First-principles data

compound; symmetry; method; result
Ba4SnZr5O15; Cmmm; MACE-MPA-0 (machine-learned potential); volume of the unit cell (Z = 2) 764.1 Å³
Co4AlSe8; F-43m; r²SCAN; cell volume V (52 atoms) 1015 Å³